Task: estimate the r2SCAN result for Mn2CuSnS4 (space group I-42m, #121).
Answer: net moment per formula unit 0.00 μB

Q: What does r2SCAN give for Li4Cu2SbAsS8 (space group P1, #1)?
A: The net moment per formula unit is 0.00 μB.

Q: What does r2SCANh give for Hf2(CN2)F6 (space group I222, #23)?
A: The net moment per formula unit is 0.00 μB.

Task: estimate the HSE06 result for ZnMnO3 (space group Cmcm, #63) (remark: another spin order may be lower).
Answer: net moment per formula unit 3.0 μB

Q: What does r2SCAN+rVV10 give for Hf2VS2Se4 (space group P3m1, #156) (remark: another spin order may be lower)?
A: The net moment per formula unit is 1.05 μB.

Q: What does r2SCAN+rVV10 give for Sc2MnNiO6 (space group P21/c, #14) (remark: not the ground state)?
A: The net moment per formula unit is 5.0 μB.

Task: estimate the r2SCAN result for Li4(OH)3Cl (space group P21/m, #11).
Answer: net moment per formula unit 0.00 μB

Task: estimate the HSE06 result for FeSi2 (space group I4/mcm, #140) (remark: not the ground state).
Answer: net moment per formula unit 1.42 μB

Task: estimate the WC result for CoFe (space group Cmmm, #65).
Answer: net moment per formula unit 4.26 μB

Task: estimate the r2SCAN result for Ti6Ga4N (space group C2221, #20).
Answer: net moment per formula unit 0.00 μB

Q: What does PBEsol give for MgCoO2 (space group R-3m, #166) (remark: other calculations of this phase find no net moment)?
A: The net moment per formula unit is 3.0 μB.

Q: What does r2SCAN give for BaMg5Ge3 (space group Cmcm)?
A: The net moment per formula unit is 0.00 μB.